First-principles data

[r2SCAN] Cu14ZnAl (Amm2): electronic DOS at the Fermi energy = 0.31 per eV per atom
[r2SCAN] nickel ruthenium arsenide NiRuAs (F-43m, no. 216): electronic DOS at the Fermi energy = 0.47 per eV per atom
[r2SCAN] Y2Mg6Zr intermetallic (P6/mmm, no. 191): electronic DOS at the Fermi energy = 0.73 per eV per atom
[r2SCAN] Pt3Bi2 intermetallic (Ibam, no. 72): electronic DOS at the Fermi energy = 0.33 per eV per atom
[r2SCAN] Hf2Zr4Ti (C2/m): electronic DOS at the Fermi energy = 1.37 per eV per atom
[r2SCAN] CaZn11Ga intermetallic (C2/m, no. 12): electronic DOS at the Fermi energy = 0.20 per eV per atom
[r2SCAN+rVV10] Y8PTe3Se3 (R-3m): electronic DOS at the Fermi energy = 0.34 per eV per atom
[r2SCAN] Sc2MgIn5 intermetallic (Amm2, no. 38): electronic DOS at the Fermi energy = 0.44 per eV per atom
[r2SCAN+rVV10] Na3Ce2VSe6 (C2/m): electronic DOS at the Fermi energy = 1.07 per eV per atom
[r2SCAN] yttrium rhodium boride Y7Rh20B14 (Fmmm, no. 69): electronic DOS at the Fermi energy = 0.35 per eV per atom
[r2SCAN] TaW3 intermetallic (Immm, no. 71): electronic DOS at the Fermi energy = 0.34 per eV per atom
[r2SCAN] Sc2Zr3Ni4 (P21/c): electronic DOS at the Fermi energy = 0.81 per eV per atom
[r2SCAN] ordered Ba0.5Ca0.5Mg (P4/mmm, no. 123): electronic DOS at the Fermi energy = 0.77 per eV per atom
[r2SCAN+rVV10] Sr8ZnBi5 intermetallic (I-4, no. 82): electronic DOS at the Fermi energy = 0.14 per eV per atom
[r2SCAN] Zr2CoAl3 (R-3m): electronic DOS at the Fermi energy = 0.54 per eV per atom
[r2SCAN] nickel rhodium silicide NiRhSi (P4/nmm, no. 129): electronic DOS at the Fermi energy = 0.65 per eV per atom
[r2SCAN+rVV10] thulium antimonide Tm3Sb (P42/n, no. 86): electronic DOS at the Fermi energy = 0.78 per eV per atom
[r2SCAN] Pd2Pt8Zn intermetallic (C2/m, no. 12): electronic DOS at the Fermi energy = 1.16 per eV per atom
[r2SCAN] Rh5Al2As (Pbam): electronic DOS at the Fermi energy = 0.68 per eV per atom
[r2SCAN] ruthenium tantalum germanide Ru2TaGe (I4/mmm, no. 139): electronic DOS at the Fermi energy = 0.34 per eV per atom
[r2SCAN] nickel ruthenium phosphide NiRuP4 (P2/m, no. 10): electronic DOS at the Fermi energy = 0.31 per eV per atom
[r2SCAN+rVV10] cesium silver rhenium bromide CsAg2ReBr8 (P-1, no. 2): electronic DOS at the Fermi energy = 0.35 per eV per atom
[r2SCAN+rVV10] gold gallium bromide AuGaBr5 (C2/c, no. 15): electronic DOS at the Fermi energy = 0.052 per eV per atom
[r2SCAN] chromium titanium selenide Cr2TiSe4 (Cm, no. 8): electronic DOS at the Fermi energy = 0.25 per eV per atom